Calculated properties

- MnPd$_5$ (#65): SevenNet-l3i5 (machine-learned potential) cell volume V (Z = 2) 182.1 Å³
- BiO$_5$RbSr$_2$ (#71): DFT-r2SCAN cell volume V (18 atoms) 310.3 Å³
- cobalt metal (#225): DFT-r2SCAN cell volume V 43.35 Å³, number of atoms in the cell 4, volume per atom 10.84 Å³
- TaCl3 (C2/m): PET-MAD (a learned potential that was trained on r2SCAN), at its own relaxed structure and not DFT's cell volume V 384.0 Å³, number of formula units Z 4, volume per atom 24.00 Å³
- monoclinic scandium sesquioxide: DFT-PBEsol cell volume V 329.0 Å³, number of formula units Z 6
- Bi$_4$P$_3$Se (#6): DFT-HSE06 cell volume V (8 atoms) 211.0 Å³
- Cu2WO6 (Pbcn): DFT-r2SCAN cell volume V 361.8 Å³, number of formula units Z 4
- AuBrS$_2$ (#20): rVV10 cell volume V 429.0 Å³, number of atoms in the cell 16, volume per atom 26.81 Å³